DFT results

We ran r2SCAN meta-GGA on Sc₂Ir₅ZnB₂ (P4/mbm, no. 127) and found that its interband ε2 (3 eV) is 16 and its interband ε2 (5 eV) is 13.

We ran r2SCAN meta-GGA on In₃Al₅O₁₂ (Ia3̄d, no. 230) and found that its volume is 10.4 Å³/atom.

When CaZn(CO₃)₂ (R3̄, no. 148) is calculated with r2SCAN meta-GGA, the energy above hull is 1 meV/atom, the cohesive energy is 5.59 eV/atom and the density is 3.50 g/cm³. When CaZn(CO3)2 (R-3) is measured, the density is 3.445 g/cm³ (minrecordite, calculated from measured cell, X-ray density).

When Hf3Zr3TiN8 (R-3m) is calculated with r2SCAN meta-GGA, the states at the Fermi level per eV per atom of its element (Hf 5d) is 0.27, the states at the Fermi level per eV per atom of its element (Zr 4d) is 0.50, the states at the Fermi level per eV per atom of its element (Ti 3d) is 0.63 and the states at the Fermi level per eV per atom of its element (N 2p) is 0.091.

When Ag₂TeS₃ (Cc, no. 9) is calculated with r2SCAN+SOC, the undoped Seebeck coefficient with scattering by density of states (900 K) is -686 μV/K.

We ran r2SCAN meta-GGA on CrRh₆Ga₅ (Cmmm, no. 65) and found that its electrons per atom (filled shells, Cr 3d) is 4.9, its band centre from the Fermi level (filled shells, Cr 3d) is -1.94 eV, its electrons per atom (filled shells, Rh 4d) is 8.4, its band centre from the Fermi level (filled shells, Rh 4d) is -3.04 eV, its electrons per atom (filled shells, Ga 4s) is 1.0 and its band centre from the Fermi level (filled shells, Ga 4s) is -7.99 eV.

We ran r2SCAN meta-GGA on BaCaPd2As2 (P-3m1) and found that its field gradient Vzz (Ba) is -7.97 ×10²¹ V/m², its field gradient's asymmetry (Ba) is 0.00, its quadrupole coupling size (Ba) is 45.5 MHz, its highest NQR line (Ba) is 22.8 MHz, its field gradient Vzz (Ca) is -0.46 ×10²¹ V/m² and its field gradient's asymmetry (Ca) is 0.00.

When Zr₅SbP₂ (I4/mcm, no. 140) is calculated with r2SCAN meta-GGA, the colour CIELAB (L*) is 76, the colour CIELAB (a*) is 1, the colour CIELAB (b*) is 7 and the colour CIELAB (C*) is 7.

We ran r2SCAN+rVV10 on Rb2PbThSe4 (P2/m) and found that its mean Bader charge (Rb) is 0.79 e, its mean Bader charge (Pb) is 0.97 e, its mean Bader charge (Th) is 2.24 e and its mean Bader charge (Se) is -1.20 e.

When CsZnBP₂O₈ (P1̄, no. 2) is calculated with r2SCAN meta-GGA, the rms displacement at 298 K (B, a) is 0.088 Å, the rms displacement at 298 K (B, b) is 0.101 Å, the rms displacement at 298 K (B, c) is 0.094 Å, the rms displacement at 298 K (P, a) is 0.090 Å, the rms displacement at 298 K (P, b) is 0.094 Å and the rms displacement at 298 K (P, c) is 0.087 Å.

When Ba2MgAl3Sn4 (P-4m2) is calculated with r2SCAN meta-GGA, the permittivity at 633 nm (ε1) is 9.3 and the permittivity at 633 nm (ε2) is 24.

We ran r2SCAN+SOC on holes in Ga2SiSe (I-42d) and found that its highest power factor over relaxation time (300 K) is 17 ×10¹⁰ W/(m K² s), its highest power factor over relaxation time (600 K) is 51 ×10¹⁰ W/(m K² s) and its highest power factor over relaxation time (900 K) is 85 ×10¹⁰ W/(m K² s).

When Ta₇W (Cmmm, no. 65) (+2% strain along [100], no Poisson relaxation) is calculated with EAM (force field), the energy relative to the unstrained cell is 6.038 meV/atom and the uniaxial stress, positive in tension is 5.433 GPa.

When AgAu4Al (Cmmm) is calculated with r2SCAN meta-GGA, the volume is 18.0 Å³/atom.

We ran r2SCAN+rVV10 on tetragonal TiAl₃(001) grown on orthorhombic K₂Se₃(010) and found that its shortest distance across is 2.48 Å and its interface dipole is 0.33 eV.

When a neutral Se vacancy in Ag5Se (P-62m) (36-atom cell) is calculated with r2SCAN meta-GGA, the density of states within about 0.4 eV of the Fermi level is 0.196 states/eV per atom.

When Ga4Al3P3Sb4 (R3m) is calculated with r2SCAN meta-GGA, the lattice constant a is 4.146 Å, the lattice constant c is 71.23 Å, the density is 4.416 g/cm³, the mean distance to the nearest neighbour is 2.474 Å, the shortest distance from Al to its first shell of neighbours is 2.366 Å and the longest distance from Al to its first shell of neighbours is 2.671 Å.

We ran r2SCAN+rVV10 on amorphous Ta₀.₄₈Hf₀.₄Si₀.₁₂O₂.₂₄ (remark: a learned potential made the glass; this method failed its lab check; its conductivities tend to be low) and found that its Allen-Feldman thermal conductivity at 300 K is 0.660 W/(m K) and its thermal diffusivity at 300 K is 0.297 mm²/s.

When Au₂WS₄ (I4̄2m, no. 121) is calculated with DFT-LDA, the bulk modulus is 43 GPa.

When TiAu₄ (Pnma, no. 62) (+0.75% isotropic strain within the (001) plane) is calculated with EAM (force field), the energy relative to the unstrained cell is 0.935 meV/atom and the mean in-plane stress, positive in tension is 1.141 GPa.

We ran r2SCAN meta-GGA on Sr₃Mg₂In₃ (Immm, no. 71) and found that its interband ε2 (3 eV) is 9.0 and its interband ε2 (5 eV) is 3.2.

When CaZnGa₃ (I4̄m2, no. 119) is calculated with PET-MAD-S 1.6 (machine-learned potential), the lowest optical phonon at the zone centre (negative if imaginary) is 42.83 cm⁻¹.

We ran r2SCAN meta-GGA on YAg₂Al₂ (P4/nmm, no. 129) and found that its mean Bader basin volume (Y) is 17.2 Å³, its mean Bader basin volume (Ag) is 28.4 Å³ and its mean Bader basin volume (Al) is 12.5 Å³.

When GaB2N2P (I-4m2) (-1.5% biaxial strain in the (110) plane, other dimensions held) is calculated with HSE06 hybrid DFT, the calculated band gap is 1.78 eV.